First-principles data

C5H5ClIN in P21/m, -2.25% uniaxial strain along [001], other dimensions held | rVV10 (remark: doubtful) | hole effective mass (harmonic mean over directions): 2.704 m_e
orthorhombic tin platinum sulfide SnPtS$_{4}$ in Imma | SG4 | hole effective mass (harmonic mean over directions): 0.643 m_e
C8H26Al2N4 in P-1 | rSCAN | hole effective mass (harmonic mean over directions): 2.937 m_e
triclinic MgCd$_{4}$Te$_{2}$Se$_{3}$ in P1 | PBEsol | hole effective mass (harmonic mean over directions): 0.210 m_e
triclinic BaAg$_{2}$SiS$_{3}$Se in P1 | SG4 | hole effective mass (harmonic mean over directions): 0.374 m_e
Zn2PtO4 in Cmmm | rMS-RPBEl (remark: doubtful) | hole effective mass (harmonic mean over directions): 1.070 m_e
tetragonal Na$_{2}$PH in I4mm | LDA | hole effective mass (harmonic mean over directions): 0.458 m_e
monoclinic IrGeSe in P2$_{1}$ | OFR2 (remark: doubtful) | hole effective mass (harmonic mean over directions): 0.683 m_e
trigonal ordered Mg$_{0.5}$Zn$_{0.5}$Se in P3m1, +4.5% strain applied along the [0001] axis | r²SCAN | hole effective mass (harmonic mean over directions): 0.435 m_e | strain energy per atom: 12.68 meV/atom | axial stress under uniaxial loading (tensile positive): 3.817 GPa
monoclinic Sn$_{2}$GeSiO$_{8}$ in C2/m | AM05 | hole effective mass (harmonic mean over directions): 1.357 m_e
rhombohedral lanthanum cobalt aluminum oxide La$_{2}$CoAlO$_{6}$ in R-3 | r²SCAN | hole effective mass (harmonic mean over directions): 3.392 m_e
monoclinic lanthanum yttrium indium sulfide La$_{2}$YIn$_{3}$S$_{6}$ in C2/m | r²SCAN | hole effective mass (harmonic mean over directions): 0.363 m_e
ZrTi2Pt3Si3 in P3m1 | r²SCAN | hole effective mass (harmonic mean over directions): 0.627 m_e
monoclinic Zn$_{2}$Cd$_{2}$SeTe$_{3}$ in C2 | PBEsol | hole effective mass (harmonic mean over directions): 0.160 m_e | isotropic shear modulus μ (Hill approximation): 19.01 GPa | Young's modulus E in the Hill approximation: 50.40 GPa | Hill-averaged Poisson ratio: 0.326 | v$_{L}$ (polycrystal): 3.566 km/s
ε-InSe in P-6m2 | GLLB-SC | hole effective mass (harmonic mean over directions): 0.220 m_e [expt.: InSe (γ, R3m): hole mass = 0.73 m_e (in the basal plane, photoluminescence)]
monoclinic RbSeO$_{2}$F in P2$_{1}$/m, biaxial ε$_{∥}$ = +1.6%, (001) plane | r²SCAN (remark: doubtful) | hole effective mass (harmonic mean over directions): 4.136 m_e
triclinic C$_{12}$H$_{14}$N$_{4}$O$_{6}$Cd in P-1 | PBEsol+D3 (remark: doubtful) | hole effective mass (harmonic mean over directions): 2.951 m_e
cubic Cs$_{2}$SiH$_{6}$ in Fm-3m | AM05 | hole effective mass (harmonic mean over directions): 1.832 m_e | isotropic shear modulus μ (Hill approximation): 8.97 GPa | Young's modulus E in the Hill approximation: 22.47 GPa | c$_{11}$: 27.83 GPa | c$_{12}$: 8.84 GPa
orthorhombic Be$_{2}$TeO in Cmmm | mBJ | hole effective mass (harmonic mean over directions): 0.354 m_e | median optical excitation energy: 6.479 eV
monoclinic C$_{20}$H$_{8}$S$_{2}$ in P2$_{1}$/c | r2SCAN+D3(BJ) (remark: doubtful) | hole effective mass (harmonic mean over directions): 2.789 m_e
monoclinic zinc tungsten oxide Zn$_{2}$WO$_{4}$ in C2/c | r²SCAN | hole effective mass (harmonic mean over directions): 0.502 m_e
Cs2HgPbS4 in C2 | AK13 (remark: doubtful) | hole effective mass (harmonic mean over directions): 4.247 m_e
orthorhombic cesium silver germanide Cs$_{3}$AgGe$_{4}$ in Pmmn | r²SCAN | hole effective mass (harmonic mean over directions): 0.399 m_e
triclinic C$_{6}$H$_{16}$O$_{14}$ in P-1 | rVV10 | hole effective mass (harmonic mean over directions): 1.853 m_e